Computed values

[r²SCAN] rhombohedral Cd4 K1 P3 in R-3m: G = 25.3 GPa, E-modulus = 63.8 GPa, Poisson ratio = 0.26, mass density = 4.92 g/cm3, bulk modulus of elasticity = 42.0 GPa, universal anisotropy index A^U = 0.39
[r2SCAN+rVV10] tetragonal F1 Tl1 in P4/nmm: G = 12.2 GPa, E-modulus = 31.4 GPa, Poisson ratio = 0.29, mass density = 9.12 g/cm3, bulk modulus of elasticity = 24.0 GPa, universal anisotropy index A^U = 0.62; vs measured: F1 Tl1 (Pbcm): density 8.36 g/cm³ (293 K), bulk modulus 19.1 GPa
[r²SCAN] CrCoIr2 in Cmcm: G = 126 GPa, E-modulus = 321 GPa, Poisson ratio = 0.27, mass density = 15.7 g/cm3, bulk modulus of elasticity = 233 GPa, universal anisotropy index A^U = 0.33
[r²SCAN] Nb3Rh3Pd2 in Immm: G = 83.3 GPa, E-modulus = 223 GPa, Poisson ratio = 0.34, mass density = 10.8 g/cm3, bulk modulus of elasticity = 229 GPa, universal anisotropy index A^U = 0.73
[r²SCAN] monoclinic Cu1 Hg1 In1 Te3 in Cm: G = 18 GPa, E-modulus = 49 GPa
[r²SCAN] cubic Bi1 Nb6 Ta1 in Pm-3: G = 81.8 GPa, E-modulus = 212 GPa, Poisson ratio = 0.30, mass density = 10.4 g/cm3, bulk modulus of elasticity = 173 GPa, universal anisotropy index A^U = 0.04
[r²SCAN] Zr4Co3Ni in Pmm2: G = 29.5 GPa, E-modulus = 82.4 GPa, Poisson ratio = 0.40, mass density = 7.61 g/cm3, bulk modulus of elasticity = 130 GPa, universal anisotropy index A^U = 7.2
[r2SCAN+rVV10] tetragonal Cs2 S1 Sb2 Sc2 in I4/mmm: G = 16.8 GPa, E-modulus = 42.5 GPa, Poisson ratio = 0.26, mass density = 4.48 g/cm3, bulk modulus of elasticity = 26.1 GPa, universal anisotropy index A^U = 4.9